Computed values

monoclinic Mg<sub>6</sub>Pt<sub>5</sub>Zn [P2/m, #10] by DFT (r2SCAN) -> ω<sub>p</sub> 5.78 eV, Fermi-surface rms average of v<sub>F</sub> 8.53 ×10⁵ m/s, ρ<sub>0λ</sub> product 13.9 ×10⁻¹⁶ Ω m², lowest Drude plasma frequency 4.29 eV, ħω_p (max) 7.28 eV, figure of merit ρλ along the optimal transport axis 9.46 ×10⁻¹⁶ Ω m²